Computed values

monoclinic BeSiAsP (Cc), $\mathrm{O_{As}}$ by HSE (remark: further charges may be stable) → ε(+/-) − E$_v$ 1.29 eV, E$_c$ − ε(+/-) 0.42 eV
rhombohedral BaNb$_2$V$_2$O$_{11}$ (R$\bar{3}$m), $\mathrm{Vac_{O}}$, 9d: 0.5, 0, 0.5 by DD-RSH-CAM (remark: further charges may be stable; By its imaginary polar vibration the perfect crystal would distort at 0 K, and these numbers are for the undistorted form) → ε(2+/+) − E$_v$ 4.96 eV, E$_c$ − ε(2+/+) 0.00 eV, ε(+/0) − E$_v$ 4.96 eV, E$_c$ − ε(+/0) 0.00 eV
zinc blende GeSi, $\mathrm{Fe_{Si}}$ by r2SCAN with HSE06 band edges (remark: further charges may be stable) → ε(0/-) − E$_v$ 0.68 eV, E$_c$ − ε(0/-) 0.42 eV
CdGa4P4S (R3m), Ga vacancy, site 3a at 0 0 0.59 by r2SCAN with HSE06 band edges (remark: further charges may be stable) → ε(+/0) − E$_v$ 0.44 eV, E$_c$ − ε(+/0) 1.92 eV, ε(0/-) − E$_v$ 0.61 eV, E$_c$ − ε(0/-) 1.75 eV, ε(2-/3-) − E$_v$ 1.33 eV, E$_c$ − ε(2-/3-) 1.03 eV
monoclinic Cs$_2$Ba$_3$Cu$_2$Sb$_2$S$_{10}$ (C2/m), $\mathrm{P_{S}}$, crystallographic position 8j, x/a = 0.06, y/b = 0.14, z/c = 0.74 by r2SCAN+rVV10 with HSE06 band edges → ε(+/0) − E$_v$ 0.48 eV, E$_c$ − ε(+/0) 1.93 eV, ε(0/-) − E$_v$ 1.40 eV, E$_c$ − ε(0/-) 1.01 eV, ε(-/2-) − E$_v$ 1.56 eV, E$_c$ − ε(-/2-) 0.85 eV
monoclinic Mg$_2$Si$_2$AsP$_3$ (C2), $\mathrm{V_{P}}$, Wyckoff position 4c at (0.25, 0.26, 0.71) by HSE (remark: further charges may be stable) → ε(3+/+) − E$_v$ 0.30 eV, E$_c$ − ε(3+/+) 1.63 eV, ε(+/0) − E$_v$ 1.04 eV, E$_c$ − ε(+/0) 0.89 eV, ε(0/-) − E$_v$ 1.33 eV, E$_c$ − ε(0/-) 0.60 eV
AgSO3F (P21), F on O's site, site 2a at 0.06 0.27 0.75 by r2SCAN with HSE06 band edges → ε(0/-) − E$_v$ 1.90 eV, E$_c$ − ε(0/-) 2.50 eV
orthorhombic MgHg$_2$S$_3$ (Cmc2$_1$), $\mathrm{V_{Mg}}$ by HSE (remark: further charges may be stable) → ε(4+/2+) − E$_v$ 0.60 eV, E$_c$ − ε(4+/2+) 1.15 eV, ε(2+/0) − E$_v$ 0.94 eV, E$_c$ − ε(2+/0) 0.81 eV, ε(0/2-) − E$_v$ 1.15 eV, E$_c$ − ε(0/2-) 0.60 eV